Calculated properties

1. Ti₂CoO₄ in Fd-3m, cubic: DFT (r2SCAN) unit cell volume (Z = 8) 605.3 Å³
2. Au₃Ag₂MgSr in C2, monoclinic: HSE12s unit cell volume (Z = 2) 291.4 Å³
3. Ti2HfNbC4 in P4mm: DFT (PBEsol) unit cell volume (Z = 1) 86.49 Å³, volume per atom 10.81 Å³
4. InHg₂NaS₄ in Cm, monoclinic: DFT (r2SCAN) unit cell volume (Z = 2) 421.9 Å³
5. Ti₃Se₄ in C2/m, monoclinic: PET-OMat-S (machine-learned potential) unit cell volume (Z = 2) 277.6 Å³
6. PtIrSi₂ in Pmn2₁, orthorhombic: SevenNet-l3i5 (machine-learned potential) unit cell volume (8 atoms) 120.0 Å³, volume per atom 15.00 Å³
7. Zn2HgSe2Te in Cm: DFT (r2SCAN) unit cell volume (Z = 2) 320.2 Å³
8. Al₂Sn in Immm, orthorhombic: PET-MAD-S 1.6 (machine-learned potential) unit cell volume (Z = 2) 118.4 Å³
9. Ti4PdAg in Cmmm: EAM (force field) (remark: doubtful: it relaxed to a cell whose proportions differ from the given one's by over 8%) unit cell volume 209.7 Å³, number of formula units Z 2
10. WInO in P-3, trigonal: DFT (r2SCAN) unit cell volume (72 atoms) 1216 Å³
11. Sn₂Cd₂RbCs₃ in Pm, monoclinic: DFT (r2SCAN) unit cell volume (8 atoms) 365.4 Å³
12. Sr2PdCu3As4 in P-4m2: DFT (r2SCAN) unit cell volume (Z = 1) 189.3 Å³, volume per atom 18.93 Å³
13. 1T-vanadium diselenide in P-3m1, trigonal: RPBE unit cell volume 85.11 Å³, number of atoms in the cell 3, volume per atom 28.37 Å³
14. WMo3 in Immm: SG4 unit cell volume 123.7 Å³, number of atoms in the cell 8, volume per atom 15.46 Å³
15. Pt₄YCaSi₄ in P4mm, tetragonal: DFT (r2SCAN) unit cell volume 172.7 Å³, number of atoms in the cell 10
16. AlZn₃Ba₂ in Cm, monoclinic: DFT (r2SCAN) unit cell volume (Z = 2) 329.6 Å³, volume per atom 27.47 Å³